Simulation summary

When orthorhombic Au3InBi2 [Cmcm] is calculated with HSE06 with spin-orbit coupling, the computed band gap is 0.00 eV.

When monoclinic Cs3Y2USe6 [C2/m] is calculated with r2SCAN+rVV10 shifted to the HSE06 gap, the static refractive index n(0) is 2.34, the optical permittivity ε_opt is 5.47, the refractive index n (λ = 589 nm) is 2.13, the double refraction at long wavelengths is 0.174, the birefringence at a wavelength of 589 nm is 0.099 and the direct-transition absorption onset at α = 1 × 10⁴ cm⁻¹ is 1.25 eV.

We ran r²SCAN on tetragonal Sc2FeGeC [P4/mmm] and found that its avg. Bader charge (Sc) is 1.62 e, its avg. Bader charge (Fe) is 0.32 e, its avg. Bader charge (Ge) is -1.61 e and its avg. Bader charge (C) is -1.94 e.

When orthorhombic Li4Si2H [Cmmm] is calculated with r²SCAN, the volume-specific absorption cross-section σ_abs/V of a small sphere in H₂O (400–700 nm) is 8.4 μm²/μm³ and the volume-specific absorption cross-section σ_abs/V of a small sphere in H₂O (700–1350 nm) is 13 μm²/μm³.

We ran r²SCAN on tetragonal B4P2BiSb [P-4m2] and found that its lowest Γ-point phonon frequency excluding acoustic modes (imaginary reported as negative) is 91.32 cm^-1.

When orthorhombic CrPd6Al [Cmmm] is calculated with r²SCAN, the net spin moment is 0.00 μ_B/atom.

We ran HSE06 on tetragonal Ba2PoO4 [I4/mmm] and found that its computed band gap is 0.92 eV.

When electrons in rock-salt GeSe [Fm-3m] is calculated with HSE06+SOC, the Seebeck coefficient at 600 K and a carrier concentration of 1e+18 cm⁻³ is 28 μV K⁻¹, the Seebeck coefficient at 600 K and a carrier concentration of 1e+19 cm⁻³ is -242 μV K⁻¹, the Seebeck coefficient at 600 K and a carrier concentration of 1e+20 cm⁻³ is -165 μV K⁻¹ and the Seebeck coefficient at 600 K and a carrier concentration of 1e+21 cm⁻³ is -91 μV K⁻¹.

We ran r²SCAN on tetragonal MnZnSn4 [I4/mcm] and found that its computed band gap is 0.00 eV.

When I-42d ZnSnP2(110) on Fd-3m La2Hf2O7(110) is calculated with r2SCAN+rVV10 with HSE06 band edges, the VBM of ZnSnP2 relative to La2Hf2O7 is 2.66 eV and the CBM of ZnSnP2 relative to La2Hf2O7 is -1.53 eV.

We ran r²SCAN on the (110) antiperovskite Mg3SbN surface (terminated by half a plane of Mg over MgSbN, from the bulk band edges) and found that its E_vac − E_CBM is 1.94 eV.

When tetragonal Ca5Pt2Au [I4/mcm] is calculated with r²SCAN, the number of 5d electrons per platinum atom in filled states is 9.5, the band center ε_5d − EF of occupied Pt states is -3.08 eV, the number of 5d electrons per gold atom in filled states is 9.9 and the band center ε_5d − EF of occupied Au states is -4.52 eV.

We ran r²SCAN on monoclinic Mg4Pd3Au2 [C2/m] and found that its palladium 4d density of states at the Fermi energy per eV per palladium atom is 0.17 and its gold 5d density of states at the Fermi energy per eV per gold atom is 0.047.

We ran HSE06+SOC on electrons in Sr3AlAs3 [Cmce] and found that its Seebeck coefficient at 600 K and a carrier concentration of 1e+18 cm⁻³ is -513 μV K⁻¹, its Seebeck coefficient at 600 K and a carrier concentration of 1e+19 cm⁻³ is -318 μV K⁻¹, its Seebeck coefficient at 600 K and a carrier concentration of 1e+20 cm⁻³ is -149 μV K⁻¹ and its Seebeck coefficient at 600 K and a carrier concentration of 1e+21 cm⁻³ is -61 μV K⁻¹.

When testibiopalladite (PdSbTe) is calculated with r²SCAN, the plasma frequency is 3.7 eV, the root-mean-square Fermi velocity is 0.54 ×10⁶ m/s, the total DOS at the Fermi level (both spins) is 0.43 per eV per atom, the λep is 0.34, the λtr is 0.34 and the phonon energy at which the cumulative transport electron-phonon coupling reaches half its total is 11 meV.

We ran r²SCAN on orthorhombic Pt2ZrGe [Cmcm] and found that its imaginary dielectric function ε2 (interband only) at 0.5 eV is 17, its imaginary dielectric function ε2 (interband only) at 0.75 eV is 17, its imaginary dielectric function ε2 (interband only) at 1 eV is 15, its imaginary dielectric function ε2 (interband only) at 1.25 eV is 16, its imaginary dielectric function ε2 (interband only) at 1.5 eV is 20 and its imaginary dielectric function ε2 (interband only) at 2 eV is 25.

We ran r2SCAN+rVV10 on C15Bi2O15W3 [P-1] (at 2 GPa) (remark: doubtful: two programs disagree under rVV10) and found that its change in cell volume is -10.48 %.

We ran r²SCAN on the (110) surface of Y11Ni4In9 [Cmmm] (ending in half a plane of Y over YIn) and found that its scalar surface stress ½ Tr f (positive if tensile) is 0.9 N/m.

When monoclinic Ca3AgGe3 [C2/m] is calculated with r²SCAN, the real part of the dielectric function at 633 nm is 13 and the imaginary dielectric function ε2(633 nm) is 13.

When K2InPuO6 [Fm-3m] is calculated with r2SCAN+U, the avg. Bader charge (K) is 0.86 e, the avg. Bader charge (In) is 2.02 e, the avg. Bader charge (Pu) is 2.77 e and the avg. Bader charge (O) is -1.08 e.

We ran r²SCAN on HfNiSn half-Heusler and found that its modulus of elasticity in shear is 86.5 GPa, its Young's modulus of elasticity is 215 GPa, its transverse contraction ratio is 0.24, its D_calc is 10.5 g/cc, its bulk modulus is 138 GPa and its Ranganathan–Ostoja-Starzewski anisotropy index is 0.03. Experiment gives it a shear modulus of 65.9 GPa (half-Heusler, isotropic polycrystal, printed as c44, RUS), a Young's modulus of 161.1 GPa (half-Heusler, polycrystal, RUS), a Poisson's ratio of 0.223 (half-Heusler, polycrystal, hot-pressed) and a density of 10.5 g/cm³ (AgAsMg type, powder, X-ray density).

We ran r2SCAN+DMFT at 600 K, paramagnetic on Li2NbV4Mo7N16 [Amm2] (double counting: following, bands: r2scan, kelvin: 600) and found that its paramagnetic DMFT band gap is 0.0 eV and its largest single-axis instantaneous local moment from dynamical mean-field theory is 1.74 μ_B.

We ran r2SCAN+rVV10 on monoclinic SbSe2 [C2/m] and found that its highest phonon frequency ω_max is 264 cm^-1, its mean phonon frequency is 121 cm^-1, its θD (from mean phonon frequency) is 232 K, its max. phononic bandgap width is 22 cm^-1, its vibrational energy at 0 K is 22.5 meV per atom and its specific heat cv at 298 K is 0.258 J g⁻¹ K⁻¹.

We ran r²SCAN on Cu3In2GaSe6 [C2] and found that its enthalpy of formation is -0.56 eV atom⁻¹.